monoclinic Tl3YNp2Se6 (No. 12) | r²SCAN+rVV10 | Y–Se nearest-neighbor distance 2.87 Å | Np–Se nearest-neighbor distance 2.93 Å | Tl–Se nearest-neighbor distance 3.29 Å
Rb11O5Br (C2/m) | r²SCAN+rVV10 | energy separation between the two highest valence bands 0.02 eV
LaGa6AlN8 (P-42m) | WC | harmonic average of the effective mass of holes over crystal directions 1.290 m_e
tetragonal Mg2PtCu (No. 123) | DFT-PBEsol | lowest optical-branch frequency at the BZ center (negative for an imaginary mode) -32.79 cm-1